{"formula": "tetradymite-type Bi2TeSe2", "case": "vanadium substitutional on Bi", "xc": "the study of a defect in HSE06 (with r²SCAN+rVV10's lattice and size correction)", "HSE06 defect acceptor level above the VBM [eV]": 0.56, "min(ET − EV, EC − ET) for the deepest defect level in HSE06 [eV]": 0.56}
{"formula": "YSb3Te6", "sg": "P21/m", "case": "Te vacancy", "xc": "the study of a defect in HSE06 (with r²SCAN+rVV10's lattice and size correction)", "HSE06 defect acceptor level above the VBM [eV]": 0.44, "distance of the deepest anion-vacancy transition level from the closest band edge in HSE06 [eV]": 0.33}